α′-CoFe by MEAM (force field) => GH 83.08 GPa, E_VRH 220.8 GPa, single-crystal elastic constant C11 254.4 GPa, single-crystal elastic constant C12 195.7 GPa, single-crystal elastic constant C44 161.3 GPa, VRH Poisson's ratio 0.329
GaAlN2 (P-4m2) by PBEsol => effective mass of electrons 0.23 m₀
CdCl2 (R-3m, no. 166), free-standing 2D crystal, 1-layer slab by PBE+D3(BJ) => energy of cleavage 0.19 J m⁻²
MoSi2-type Zr2Pd (I4/mmm) by isotropic Eliashberg theory in r2SCAN => Tc (isotropic Migdal–Eliashberg) 0.3 K
SnHgBa2 (Fm-3m, no. 225) by r2SCAN => magnetization M 0.00 μ_B/atom
Mn3RbO6 (Cmcm, no. 63) by HSE06 => computed Eg^dir 2.16 eV
L12 Ga3Sc (Pm-3m, no. 221), (111) biaxial strain, ε = -0.75% by PBEsol => lowest optical phonon frequency at Γ (imaginary shown as negative) 132.3 cm-1, ab-plane electron-phonon resistivity at room temperature 12.06 μΩ-cm, c-axis resistivity due to electron-phonon scattering at room temperature 11.79 μΩ-cm, electronic mean free path at room temperature 8.651 nm
TiBi2O5 (Cmc21, no. 36), temperature: 300 by r2SCAN => phonon mean-free-path at a normalised accumulated thermal conductivity of 0.5 at room temperature (Peierls–Boltzmann equation, r²SCAN) 5.3 nm